Computed values

When AgRh2Y2 (space group P4/mbm) is calculated with r²SCAN, the abs. cross section per particle volume (small sphere in water, 400–700 nm) is 15 μm²/μm³ and the abs. cross section per particle volume (small sphere in water, 700–1350 nm) is 4.3 μm²/μm³.
We ran r²SCAN on Nb2Ta9 (space group C2/m) and found that its abs. cross section per particle volume (small sphere in water, 400–700 nm) is 18 μm²/μm³ and its abs. cross section per particle volume (small sphere in water, 700–1350 nm) is 3.7 μm²/μm³.
We ran r²SCAN on Cu2InMg2 (space group P4/mbm) and found that its abs. cross section per particle volume (small sphere in water, 400–700 nm) is 10 μm²/μm³ and its abs. cross section per particle volume (small sphere in water, 700–1350 nm) is 1.7 μm²/μm³.
We ran r²SCAN on CaPtAl3 (space group Pnma) and found that its abs. cross section per particle volume (small sphere in water, 400–700 nm) is 17 μm²/μm³ and its abs. cross section per particle volume (small sphere in water, 700–1350 nm) is 5.6 μm²/μm³.
When Al3Cu7La2 (space group P2/m) is calculated with r²SCAN, the abs. cross section per particle volume (small sphere in water, 400–700 nm) is 21 μm²/μm³ and the abs. cross section per particle volume (small sphere in water, 700–1350 nm) is 4.9 μm²/μm³.
We ran r²SCAN on AuPt2Sc (space group I4/mmm) and found that its abs. cross section per particle volume (small sphere in water, 400–700 nm) is 12 μm²/μm³ and its abs. cross section per particle volume (small sphere in water, 700–1350 nm) is 3.5 μm²/μm³.
We ran r²SCAN on AuB2Nb4S (space group P-6m2) and found that its abs. cross section per particle volume (small sphere in water, 400–700 nm) is 13 μm²/μm³ and its abs. cross section per particle volume (small sphere in water, 700–1350 nm) is 4.4 μm²/μm³.
When MgZn2Zr6 (space group C2/m) is calculated with r²SCAN, the abs. cross section per particle volume (small sphere in water, 400–700 nm) is 13 μm²/μm³ and the abs. cross section per particle volume (small sphere in water, 700–1350 nm) is 4.7 μm²/μm³.
We ran r²SCAN on Na2RhSr6 (space group Fm-3m) and found that its abs. cross section per particle volume (small sphere in water, 400–700 nm) is 63 μm²/μm³ and its abs. cross section per particle volume (small sphere in water, 700–1350 nm) is 8.3 μm²/μm³.
When BLaRh2Ru (space group P4/mmm) is calculated with r²SCAN, the abs. cross section per particle volume (small sphere in water, 400–700 nm) is 12 μm²/μm³ and the abs. cross section per particle volume (small sphere in water, 700–1350 nm) is 6.6 μm²/μm³.
When In3SnTe4 (space group I4/mmm) is calculated with r2SCAN+rVV10, the abs. cross section per particle volume (small sphere in water, 400–700 nm) is 12 μm²/μm³ and the abs. cross section per particle volume (small sphere in water, 700–1350 nm) is 9.1 μm²/μm³.
When Mg2Rh2Ga (space group P4/mbm) is calculated with r²SCAN, the abs. cross section per particle volume (small sphere in water, 400–700 nm) is 20 μm²/μm³ and the abs. cross section per particle volume (small sphere in water, 700–1350 nm) is 3.8 μm²/μm³.